formula	space group	method	result
Mn5Si3-type pentatitanium trisilicide	-	r²SCAN	cell volume V 245.4 Å³; number of atoms in the cell 16; volume per atom 15.34 Å³
Ag2HgGeS4	I-4	PBE+D3(BJ)	cell volume V (16 atoms) 369.4 Å³
CaZn2BiSb	P3m1	HSE06+D3	cell volume V (5 atoms) 124.9 Å³; volume per atom 24.98 Å³
Zr3TaGa2	Fmm2	r²SCAN	cell volume V (Z = 4) 462.7 Å³; volume per atom 19.28 Å³
TiWC	Cm	PET-OMAD-S (machine-learned potential)	cell volume V 222.6 Å³; number of atoms in the cell 18; volume per atom 12.37 Å³
TaVCr4	F-43m	r²SCAN	cell volume V (Z = 4) 312.2 Å³; volume per atom 13.01 Å³
CsBF4 (cesium tetrafluoroborate)	P4/nmm	GGA-PBE	cell volume V 220.7 Å³; number of atoms in the cell 12
B1 magnesium selenide	-	GGA-PBE	cell volume V 167.1 Å³; number of formula units Z 4; volume per atom 20.89 Å³
CoIr2Si6	Immm	GGA-PBE	cell volume V (Z = 2) 264.8 Å³
BaF2	P63/mmc	HSE	cell volume V 103.3 Å³; number of atoms in the cell 6
NbW4Mo3	Pmmm	r²SCAN	cell volume V 128.2 Å³; number of atoms in the cell 8
MgZnSe2	P3m1	PET-MAD-S 1.6 (machine-learned potential)	cell volume V 98.17 Å³; number of formula units Z 1
Cs2PtAs2	Cmcm	GGA-PBE	cell volume V 712.2 Å³; number of formula units Z 4
Sr2B4SnPbS12	P-1	GGA-PBEsol	cell volume V (20 atoms) 452.9 Å³
rocksalt zinc selenide	-	PBE+D3(BJ)	cell volume V (8 atoms) 147.2 Å³
La2Cu2Au3	C2/m	GGA-PBEsol	cell volume V (14 atoms) 281.4 Å³; volume per atom 20.10 Å³
CoSBr	Pmmn	rev-vdW-DF2	cell volume V 117.0 Å³; number of atoms in the cell 6
Pd4Si	Cmmm	r²SCAN	cell volume V 151.5 Å³; number of atoms in the cell 10
Sc2Mn3Co	Cmcm	r²SCAN	cell volume V 375.8 Å³; number of atoms in the cell 24
ZrIrSi	Pnma	GGA-PBEsol	cell volume V 189.3 Å³; number of formula units Z 4
rocksalt scandium monocarbide	Fm-3m	MACE-MPA-0 (machine-learned potential)	cell volume V (Z = 4) 102.7 Å³
PtSnF6	R-3	r²SCAN	cell volume V (hexagonal axes) 344.2 Å³; number of atoms in the cell 24
Ir2S3 (iridium(III) sulfide)	Pbcn	HSE06+D3	cell volume V 302.2 Å³; number of atoms in the cell 20
RbKZn2As2	P-3m1	WC	cell volume V (6 atoms) 160.9 Å³
CaAu6Al4	P-6m2	r²SCAN	cell volume V (11 atoms) 199.2 Å³
CaGa2S4	Fddd	r²SCAN	cell volume V 4948 Å³; number of formula units Z 32
Zr2WN2	P4/nmm	r²SCAN	cell volume V (Z = 2) 129.5 Å³
MoFeP2	P-3m1	SevenNet-l3i5 (machine-learned potential)	cell volume V (Z = 1) 54.36 Å³; volume per atom 13.59 Å³
VMoGe4	C2/m	PET-OMat-S (machine-learned potential)	cell volume V 181.7 Å³; number of formula units Z 2; volume per atom 15.14 Å³
Sn4Mg4Te3Se5	Cmm2	r²SCAN+rVV10	cell volume V 988.9 Å³; number of atoms in the cell 32
BaZnAl4Si2	P4/mmm	r²SCAN	cell volume V 167.4 Å³; number of atoms in the cell 8; volume per atom 20.93 Å³
BaNiSn2	R-3m	r²SCAN	cell volume V (hexagonal axes) 325.7 Å³; number of formula units Z 3